compound; symmetry; functional; result
Ac3CmZr4O14; #166; r²SCAN; "electron mass (in the ab plane) 0.87 m_e; electron mass (along c) 1.0 m_e"
C10H8ClCuN2S; #2; r²SCAN+rVV10; "electron mass (at 5° from a) 4.1 m_e; electron mass (at 8° from [01−1]) 10 m_e"
Sr3(SH)4S; #164; r²SCAN+rVV10; "electron mass (in the ab plane) 0.61 m_e; electron mass (along c) 4.9 m_e"
FeCmO3; #62; r²SCAN+U; "electron mass (along a) 4.3 m_e; electron mass (along b) 14 m_e; electron mass (along c) 20 m_e"
SrCaMgSbP; #36; r²SCAN+rVV10; "electron mass (along a) 0.16 m_e; electron mass (along c) 0.85 m_e; electron mass (along b) 1.1 m_e"
BiNi2InO6; R3; r²SCAN+U; "electron mass (in the ab plane) 0.32 m_e; electron mass (along c) 0.33 m_e"
EuBi3O4Cl4; Pmm2; r²SCAN+rVV10; "electron mass (along a) 4.3 m_e; electron mass (along c) 25 m_e; electron mass (along b) 37 m_e"
K3VO3Se; #11; r²SCAN; "electron mass (along b) 4.8 m_e; electron mass (at 6° from a) 6.7 m_e; electron mass (at 6° from the normal to the ab plane) 12 m_e"
ZnAuF5; #2; r²SCAN; "electron mass (at 7° from [1−1−1]) 1.8 m_e; electron mass (at 12° from [1−11]) 3.0 m_e; electron mass (at 22° from [110]) 20 m_e"
CuCo(PO4)2; #11; r²SCAN+U; "electron mass (along b) 0.39 m_e; electron mass (at 10° from [101]) 7.6 m_e"
C6H6NO6P; #4; r²SCAN+rVV10; "electron mass (along b) 1.6 m_e; electron mass (along a) 2.7 m_e"
HfTi3O8; #2; r²SCAN; "electron mass (at 32° from a) 4.7 m_e; electron mass (at 32° from the normal to the ac plane) 11 m_e; electron mass (at 8° from c) 19 m_e"